Q: What does DFT (r2SCAN) give for GaTa2C MAX phase(0001) surface (P63/mmc) (remark: on the Ta side of (0001), with the saddle 1.32 eV below the gas)?
A: The r2SCAN activation energy for N2 dissociation from the gas phase is 0.00 eV.